Calculated properties

Calculations on Sr2Zn4SnSi3 in P-4m2 with r2SCAN yield an ε″ (interband, 3 eV) of 24 and an ε″ (interband, 5 eV) of 6.3.
With r2SCAN, we obtain for CaCu12 in I4/mmm an absorption cross section per particle volume (C_abs/V) for a small sphere immersed in water, 400 to 700 nm of 23 μm²/μm³ and an absorption cross section per particle volume (C_abs/V) for a small sphere immersed in water, 700 to 1350 nm of 2.6 μm²/μm³.